Calculated properties

[HSE06] Zn29In2O32 (Amm2): calculated band gap = 1.95 eV
[LDA] tetragonal Pd₂CuAl (P4/mmm): calculated band gap = 0.00 eV
[HSE06] orthorhombic Y₃NbO₇ (Pnma): calculated band gap = 4.53 eV
[HSE06] orthorhombic MnSAt (Pmmn): calculated band gap = 0.00 eV
[HSE06] tetragonal Ca₃EuSb₂O (I4mm): calculated band gap = 0.92 eV
[PBE0] clinopyroxene CaMgSi₂O₆: calculated band gap = 7.73 eV
[r²SCAN] rhombohedral TiV₇ (R3̄m): calculated band gap = 0.00 eV
[DD-RSH-CAM with spin-orbit coupling] orthorhombic As₂S₅ (Fdd2): calculated band gap = 3.86 eV; vs experiment: As2S5 (amorphous): optical gap = 2.2 eV (optical absorption edge)
[HSE06] tetragonal K₄Cr₃Cl₁₀ (I4/mmm): calculated band gap = 0.00 eV
[WC] tetragonal TiFe₂Cd (P4/mmm) (remark: doubtful): calculated band gap = 0.00 eV
[DD-r2SCANH] tetragonal CsIF (I4/mmm): calculated band gap = 4.44 eV
[r²SCAN] CrB-type VB: calculated band gap = 0.00 eV; vs experiment: band gap = 0 eV (metallic, no gap)